Simulation summary

AuLa3O (Pnma); Boltzmann equation in the hybrid HSE06; wave-like tunneling fraction of κL at 300 K from the Boltzmann transport equation with HSE06: 11.54 %; mean relative phonon linewidth at 300 K (HSE06): 3.0 %